Simulation summary

With r2SCAN meta-GGA, we obtain for RbAc2IrO6(O2) in P2/m a closest O–O contact distance of 1.46 Å, a closest Ir–O contact distance of 1.90 Å, a closest Ac–O contact distance of 2.58 Å and a closest Rb–O contact distance of 2.81 Å.
Calculations on Cs2SnIBr3 in I4mm with r2SCAN+rVV10 yield a closest Sn–Br contact distance of 2.88 Å, a closest Sn–I contact distance of 3.22 Å, a closest Cs–Br contact distance of 3.65 Å and a closest Cs–I contact distance of 3.70 Å.
Calculations on KCrF3 in P4/mmm with r2SCAN+U yield a closest Cr–F contact distance of 1.99 Å and a closest K–F contact distance of 2.82 Å.
Calculations on Ca4Mg3Zn2 in C2/m with r2SCAN meta-GGA yield a closest Mg–Zn contact distance of 2.86 Å and a closest Ca–Zn contact distance of 3.15 Å.
Calculations on LaMgNiAl in Amm2 with r2SCAN meta-GGA yield a closest La–Ni contact distance of 2.52 Å, a closest Ni–Al contact distance of 2.57 Å and a closest Mg–Ni contact distance of 2.65 Å.
Calculations on GdIrH3 in Cmcm with r2SCAN meta-GGA yield a closest Ir–H contact distance of 1.66 Å and a closest Gd–H contact distance of 2.37 Å.
Calculations on Rb3Sb2I6Cl3 in P-3m1 with r2SCAN+rVV10 yield a closest Sb–Cl contact distance of 2.85 Å, a closest Sb–I contact distance of 2.85 Å, a closest Rb–Cl contact distance of 3.60 Å and a closest Rb–I contact distance of 3.94 Å.
With r2SCAN+rVV10, we obtain for Cs3NbOS3 in R3m a closest Nb–O contact distance of 1.78 Å, a closest Nb–S contact distance of 2.32 Å and a closest Cs–O contact distance of 2.92 Å.
With r2SCAN meta-GGA, we obtain for La8RuAg2N in P-1 a closest La–N contact distance of 2.47 Å, a closest La–Ru contact distance of 2.69 Å, a closest Ag–Ag contact distance of 3.00 Å and a closest La–Ag contact distance of 3.09 Å.
With r2SCAN meta-GGA, we obtain for MgZrIr4Zn2 in P4/mmm a closest Ir–Zn contact distance of 2.65 Å, a closest Mg–Ir contact distance of 2.65 Å and a closest Zr–Ir contact distance of 2.71 Å.
Calculations on SrAmVO4 in I4mm with r2SCAN+U yield a closest V–O contact distance of 1.91 Å, a closest Am–O contact distance of 2.35 Å and a closest Sr–O contact distance of 2.41 Å.
With r2SCAN meta-GGA, we obtain for MnIn4SnS8 in R3m a closest In–S contact distance of 2.53 Å, a closest Mn–S contact distance of 2.55 Å and a closest Sn–S contact distance of 2.58 Å.
Calculations on RbCd3V3O11 in P2_1/c with r2SCAN meta-GGA yield a closest V–O contact distance of 1.66 Å, a closest Cd–O contact distance of 2.17 Å and a closest Rb–O contact distance of 2.95 Å.
Calculations on Sr2InGa7 in P-4m2 with r2SCAN meta-GGA yield a closest Ga–Ga contact distance of 2.50 Å, a closest In–Ga contact distance of 2.72 Å and a closest Sr–Ga contact distance of 3.41 Å.
With r2SCAN meta-GGA, we obtain for YPd2Ga in Pnma a closest Pd–Ga contact distance of 2.53 Å and a closest Y–Ga contact distance of 2.98 Å.
With r2SCAN meta-GGA, we obtain for Y4RuPd in C2/c a closest Y–Ru contact distance of 2.73 Å and a closest Y–Pd contact distance of 2.91 Å.
With r2SCAN meta-GGA, we obtain for ZrSnSb in Fddd a closest Sb–Sb contact distance of 2.96 Å, a closest Zr–Zr contact distance of 2.97 Å and a closest Zr–Sn contact distance of 3.00 Å.
Calculations on Rb3BiCl6 in P2_1/c with r2SCAN+rVV10 yield a closest Bi–Cl contact distance of 2.71 Å and a closest Rb–Cl contact distance of 3.16 Å.
Calculations on NiRh5Se8 in F-43m with r2SCAN meta-GGA yield a closest Ni–Se contact distance of 2.31 Å and a closest Rh–Se contact distance of 2.37 Å.
Calculations on KSr2PuBr8 in P2/m with r2SCAN+U yield a closest Pu–Br contact distance of 2.87 Å, a closest Sr–Br contact distance of 3.00 Å and a closest K–Br contact distance of 3.15 Å.
Calculations on K8HBr3Cl4 in R-3m with r2SCAN+rVV10 yield a closest K–H contact distance of 3.10 Å, a closest K–Cl contact distance of 3.11 Å and a closest K–Br contact distance of 3.21 Å.
With r2SCAN+U, we obtain for Cu2NiTeO6 in I2_12_12_1 a closest Cu–O contact distance of 1.91 Å, a closest Te–O contact distance of 1.92 Å and a closest Ni–O contact distance of 2.01 Å.
With r2SCAN meta-GGA, we obtain for YTi4Ir5 in P4/mmm a closest Ti–Ir contact distance of 2.60 Å and a closest Y–Ir contact distance of 3.09 Å.
With r2SCAN meta-GGA, we obtain for YbAmO4 in R-3m a closest Am–O contact distance of 2.15 Å and a closest Yb–O contact distance of 2.32 Å.